Calculated properties

| Compound | Space group | System | Method | Remark | Result | experiment |
|---|---|---|---|---|---|---|
| magnesium telluride | P42/mnm | (110) surface plane, top layer a half layer of Mg2Te2, then Mg | r²SCAN+rVV10 | - | surface energy per unit area 0.5 J/m² | - |
| vacancy-ordered double perovskite dipotassium hexachloropalladate | - | - | r²SCAN | - | K 3p electron count per atom (filled states) 6.0; occupied K 3p band center relative to the valence band maximum -11.47 eV; Pd 4d electron count per atom (filled states) 8.2; occupied Pd 4d band center relative to the valence band maximum -3.43 eV; Cl 3p electron count per atom (filled states) 5.4; occupied Cl 3p band center relative to the valence band maximum -1.46 eV | - |
| Ag2HgGeTe4 | I-4 | - | r²SCAN+rVV10 | - | lattice thermal conductivity along the most conductive direction at 300 K (BTE, r2SCAN) 0.45 W/(m·K); isotope effect P = κ_pure/κ_nat − 1 on the lattice thermal conductivity at 300 K in vdW-corrected r2SCAN 0.9 % | - |
| HgGe(PO4)2 | C2/m | - | r²SCAN | - | energy above the ground-state hull 0.0 meV per atom; E_coh per atom 4.75 eV per atom; mass density 5.11 g/cm³; ΔEf with SOC -1.930 eV per atom | - |
| filled skutterudite UPt4Ge12 | - | - | r²SCAN | - | uranium electric field gradient (Vzz) 0.00 ×10²¹ V/m²; germanium electric field gradient (Vzz) 5.03 ×10²¹ V/m²; magnitude of the Ge quadrupole coupling constant 23.8 MHz; highest NQR transition frequency for Ge 3.95 MHz | - |
| Bi4Ge3O12(110) [I-43d] covered by CoPt(100) [P4/mmm] | - | - | r²SCAN+rVV10 | this method failed a lab check: work of separation | work of separation per unit area 1.53 J/m² | - |
| W4O10(PO4) | P212121 | (010) surface, ending in W2O4 (out of W3O9) over W3O9 and W2O10P2 | r²SCAN | - | electron work function 6.2 eV | - |
| C6H7IO3 | P21 | - | r²SCAN+rVV10 | - | C 2p electron count per atom (filled states) 2.6; occupied C 2p band center relative to the valence band maximum -5.10 eV; H 1s electron count per atom (filled states) 0.6; occupied H 1s band center relative to the valence band maximum -5.51 eV; O 2p electron count per atom (filled states) 4.7; occupied O 2p band center relative to the valence band maximum -3.65 eV | - |
| intermetallic NiPd8Ag2 | C2/m | - | r²SCAN | - | magnetic polarization J 0.22 T; spin polarization at the Fermi level -46 % | - |
| AgI(110) [F-43m]/ZnSnSb2(110) [I-42d] stack | - | - | r²SCAN+rVV10 with HSE06 band edges | not checked against measurements | valence band offset of AgI with respect to ZnSnSb2 -1.18 eV; conduction band offset of AgI with respect to ZnSnSb2 0.73 eV | - |
| intermetallic La2RhZnIn | P21/m | - | r²SCAN | - | (ρλ)_max (worst transport axis) 35.5 ×10⁻¹⁶ Ω m² | - |
| intermetallic Rb2Cd17 | R-3m | - | Meep, on r²SCAN | - | wire-grid PER at 248 nm 6.9 dB; transmittance of the wire-grid polariser at a wavelength of 248 nm 38 % | - |
| rock-salt NaCl | - | (001) surface plane, 5.6 Å thin film | HSE06@PBE | - | calculated E_gap 6.4 eV | bulk NaCl (NaCl structure, Fm-3m): band gap = 8.5 eV (approximate value) |
| CuTc2O8 | P-1 | - | r²SCAN+rVV10 | - | B/G ratio 1.59; longitudinal sound velocity 3.30 km s⁻¹; transverse sound velocity 1.93 km s⁻¹; mean sound speed 2.14 km s⁻¹; θ_Debye 264 K; minimum lattice contribution to the thermal conductivity 0.68 W/(m·K) | - |
| spinel zinc gallium oxide | - | silicon substitutional on gallium (Si_Ga) | r²SCAN with HSE06 band edges | further charges may be stable | ε(+/0) − Ev 4.37 eV; Ec − ε(+/0) 0.03 eV | - |
| HoBi2O4I | P4/mmm | - | r²SCAN | - | splitting of the top two valence bands 0.21 eV | - |